MACE-MPA-0 (machine-learned potential) gives LiLa<sub>2</sub>AuO<sub>2</sub>Te<sub>2</sub> (P-4m2, no. 115) (+1.5% biaxial strain in the (001) plane) an elastic strain energy of 3.128 meV/atom and a mean in-plane normal stress in the tension-positive convention of 1.512 GPa.
PET-OMat-S (machine-learned potential) predicts that ZrMo2SiC4 (P3m1) (-1% biaxial strain in the (10-10) plane) has an elastic strain energy of 2.200 meV/atom and a mean in-plane normal stress in the tension-positive convention of -2.682 GPa.
DFT (PBEsol) gives SrCa<sub>5</sub>O<sub>6</sub> (C2/m, no. 12) (-0.5% biaxial strain in the (001) plane) an elastic strain energy of 0.514 meV/atom and a mean in-plane normal stress in the tension-positive convention of -1.176 GPa.
PET-OMAD-S (machine-learned potential) gives TiRuAl5 (P4/mmm) (-3% biaxial strain in the (001) plane) an elastic strain energy of 17.54 meV/atom and a mean in-plane normal stress in the tension-positive convention of -6.312 GPa.
r2SCAN meta-GGA predicts that Rb<sub>3</sub>KI<sub>4</sub> (Cmmm, no. 65) (-1% biaxial strain in the (001) plane) has an elastic strain energy of 0.619 meV/atom and a mean in-plane normal stress in the tension-positive convention of -0.208 GPa.
mBEEF gives beta-cristobalite silica (I-42d, no. 122) (+2% uniaxial strain along [110], other dimensions held) an elastic strain energy of 0.926 meV/atom and a tension-positive uniaxial stress of 1.238 GPa.
PET-MAD-S 1.6 (machine-learned potential) gives HfTi3Si2Ge2 (Pm) (+1.5% uniaxial strain along [001], other dimensions held) an elastic strain energy of 2.299 meV/atom and a tension-positive uniaxial stress of 3.047 GPa.
r2SCAN meta-GGA predicts that alpha-V2O5 (Pmmn) (-0.5% biaxial strain in the (001) plane) has an elastic strain energy of 0.538 meV/atom and a mean in-plane normal stress in the tension-positive convention of -1.379 GPa.
SOGGA predicts that zinc-blende ZnSe (+1.5% uniaxial strain along [001]) has an elastic strain energy of 0.788 meV/atom and a tension-positive uniaxial stress of 0.746 GPa.
r2SCAN+D3(BJ) predicts that Ti<sub>4</sub>SnS<sub>10</sub> (C2/m, no. 12) (+2.4% biaxial strain in the (001) plane) has an elastic strain energy of 6.246 meV/atom and a mean in-plane normal stress in the tension-positive convention of 2.172 GPa.
r2SCAN meta-GGA predicts that Hf<sub>6</sub>NO (P-3, no. 147) (+2% biaxial strain in the (0001) plane, other dimensions held) (remark: doubtful) has an elastic strain energy of 15.64 meV/atom.
DFT-LDA predicts that CdZn<sub>3</sub>Hg<sub>2</sub>S<sub>5</sub>Se (Cm, no. 8) (+3.6% biaxial strain in the (001) plane, other dimensions held) has an elastic strain energy of 27.23 meV/atom and a mean in-plane normal stress in the tension-positive convention of 5.112 GPa.
rVV10 gives W<sub>3</sub>MoS<sub>3</sub>Se<sub>5</sub> (P3m1, no. 156) (-1% biaxial strain in the (0001) plane) an elastic strain energy of 2.932 meV/atom and a mean in-plane normal stress in the tension-positive convention of -2.351 GPa.
r2SCAN+D3(BJ)-ATM predicts that Li3NbO4 (I4/mmm) (-0.75% biaxial strain in the (110) plane) has an elastic strain energy of 0.806 meV/atom and a mean in-plane normal stress in the tension-positive convention of -1.969 GPa.
DFT-LDA gives Cs<sub>2</sub>Cd<sub>2</sub>SnTe<sub>4</sub> (C2/m, no. 12) (-3% uniaxial strain along [100], other dimensions held) an elastic strain energy of 5.282 meV/atom and a tension-positive uniaxial stress of -1.692 GPa.
PET-OMAD-S+D3(BJ) (machine-learned potential) gives tetragonal zircon bismuth vanadate (I4<sub>1</sub>/amd, no. 141) (+0.75% uniaxial strain along [001]) an elastic strain energy of 0.550 meV/atom and a tension-positive uniaxial stress of 1.637 GPa.